BaCuCrSe3 (No. 11) | r2SCAN | S_vib(50 K) 28.8 J/(mol K) | S_vib(100 K) 85.2 J/(mol K) | S_vib(200 K) 171.0 J/(mol K) | S_vib(298 K) 226.8 J/(mol K) | S_vib(600 K) 329.4 J/(mol K) | S_vib(1000 K) 405.0 J/(mol K)
VMnRu2 (No. 123) | r2SCAN | E above hull 0.0 meV atom⁻¹ | cohesive energy 5.41 eV per atom | DOS at the Fermi level 0.60 per eV per atom | bare electronic specific heat coefficient γ 5.64 mJ/(mol K²) | crystal density 9.43 g/cm³